TiIn (P4/mmm); r2SCAN; conventional cell volume (Z = 1): 37.86 Å³; volume per atom: 18.93 Å³
Al2In4NAs5 (P3m1); r²SCAN+D3(BJ); conventional cell volume (Z = 1): 286.4 Å³
HfCu2Cl6 (R-3); HSE06+D3; conventional cell volume (hexagonal axes): 604.5 Å³; number of formula units Z: 3
Ti4Sb2H (I4/mmm); r²SCAN+rVV10; conventional cell volume (14 atoms): 226.4 Å³
KOsF6 (R-3); PBE; conventional cell volume (hexagonal axes, Z = 3): 403.7 Å³; volume per atom: 16.82 Å³
ordered Sn0.5Si0.5O2 (Pmn21); PBEsol; conventional cell volume (12 atoms): 119.3 Å³
MgZnAs2 (C2/m); r²SCAN+rVV10; conventional cell volume: 317.3 Å³; number of formula units Z: 4
InSc3Hf5 (Fmm2); MACE-MPA-0 (machine-learned potential); conventional cell volume (36 atoms): 809.9 Å³; volume per atom: 22.50 Å³
calcium orthostannate (Pccn); r2SCAN; conventional cell volume: 380.0 Å³; number of atoms in the cell: 28; volume per atom: 13.57 Å³
C2N2S2Se (Pnma); HSE06+D3(BJ); conventional cell volume: 536.1 Å³; number of atoms in the cell: 28
Al6ZrTi2 (P6/mmm); revTPSS; conventional cell volume (9 atoms): 148.7 Å³
SnNF (F-43m); PBEsol (remark: doubtful); conventional cell volume: 142.9 Å³; number of formula units Z: 4
ZnCdMgO3 (P21/m); r2SCAN; conventional cell volume: 129.3 Å³; number of atoms in the cell: 12
germanium selenide (P63/mmc); LDA; conventional cell volume (4 atoms): 88.37 Å³; volume per atom: 22.09 Å³
Sn4SiGe3 (P3m1); PBEsol; conventional cell volume: 225.1 Å³; number of atoms in the cell: 8; volume per atom: 28.14 Å³
PdIrNb6 (I4/mmm); HSE12s; conventional cell volume (16 atoms): 270.4 Å³
ZrHfSn2O6 (P4/mmm); PBE; conventional cell volume: 143.5 Å³; number of formula units Z: 1
HgMgBaF6 (Imma); r2SCAN; conventional cell volume: 526.0 Å³; number of atoms in the cell: 36; volume per atom: 14.61 Å³
Cu12PtNi (P-1); GFN1-xTB (tight binding); conventional cell volume (Z = 1): 196.1 Å³
Ag5Pt (P2/m); MS1; conventional cell volume: 99.01 Å³; number of atoms in the cell: 6
ZnNiLa2Sb4 (P-4m2); SevenNet-0 (machine-learned potential); conventional cell volume: 202.4 Å³; number of atoms in the cell: 8; volume per atom: 25.29 Å³
vanadium disilicide (Cmcm); PBEsol; conventional cell volume: 152.8 Å³; number of atoms in the cell: 12
manganese diantimonide (Pa-3); r2SCAN; conventional cell volume (12 atoms): 291.5 Å³
Sc4Nb2C5 (P-3m1); r2SCAN; conventional cell volume (11 atoms): 145.8 Å³; volume per atom: 13.25 Å³